Ga3LaPd (space group No. 107) by r²SCAN => cell volume 200.3 Å³, number of formula units Z 2
ScFe4Si2 (space group Pnnm) by r²SCAN => cell volume (Z = 2) 184.5 Å³
HfNO2Y (space group No. 24) by HSE06 => cell volume 258.1 Å³, number of atoms in the cell 20
Mo2S3Se3Ti (space group No. 8) by r2SCAN+D3(BJ) => cell volume (18 atoms) 351.4 Å³, volume per atom 19.52 Å³
Zr2BiAsSe2 (space group Cm) by GGA-PBEsol => cell volume 262.2 Å³, number of formula units Z 2
Am2O6TiZr (space group No. 87) by r2SCAN+U => cell volume 257.4 Å³, number of formula units Z 2
ZnVF6 (space group P312) by r2SCAN+rVV10 => cell volume (Z = 1) 90.58 Å³, volume per atom 11.32 Å³
Mg2PbTe4Zn (space group No. 8) by GGA-PBEsol => cell volume (Z = 2) 513.1 Å³, volume per atom 32.07 Å³
CH3Cl3Sn (space group No. 62) by rVV10 => cell volume (32 atoms) 610.1 Å³
Hg6S2SeTe3 (space group Cm) by LDA => cell volume (Z = 2) 709.1 Å³
Mg7Sn (space group No. 187) by r²SCAN => cell volume (Z = 1) 180.3 Å³, volume per atom 22.54 Å³
Cr6FeNi (space group No. 200) by SevenNet-l3i5 (machine-learned potential) => cell volume 91.92 Å³, number of atoms in the cell 8, volume per atom 11.49 Å³
AlRhRuTi (space group No. 216) by r²SCAN => cell volume 221.2 Å³, number of atoms in the cell 16
BP (space group P63/mmc) by PET-OMAD-S (machine-learned potential) => cell volume 40.59 Å³, number of formula units Z 2, volume per atom 10.15 Å³
GeO8Sn2Zr (space group No. 82) by SevenNet-0 (machine-learned potential) => cell volume 272.3 Å³, number of atoms in the cell 24
BiCa2P2Pb2SbSr2 (space group No. 8) by rMS-RPBEl => cell volume 674.9 Å³, number of formula units Z 2